Simulation summary

We ran r2SCAN+rVV10 on amorphous Si76Mg24 oxide (remark: a learned potential made the glass) and found that its vibrational specific heat (harmonic, T = 500 K) is 0.993 J/(g K) and its vibrational specific heat (harmonic, T = 600 K) is 1.05 J/(g K).
We ran r2SCAN meta-GGA on YMg2Zn (Cmcm, No. 63) (remark: metallic, and in good metals electrons carry most of the heat) and found that its Pugh ratio (K/G) is 1.92, its longitudinal sound velocity is 4.91 km/s, its transverse wave speed c_T is 2.72 km/s, its mean sound velocity v_m is 3.04 km/s, its Debye temperature is 319 K and its κ_min is 0.72 W m-1 K-1.